rhombohedral NbBiCa₂O₆ (R-3) was studied in GGA-PBEsol, where its bulk modulus equals 131 GPa. Co(VO)2(PO4)2 (P21/c) was studied in r²SCAN+U, where its bulk modulus equals 107 GPa. Within r2SCAN meta-GGA, kesterite Cu2ZnSnSe4 (I-4) is found to have a bulk modulus of 64 GPa. Within GGA-PBEsol, cubic Co₄ZrMg (F-43m) is found to have a bulk modulus of 170 GPa.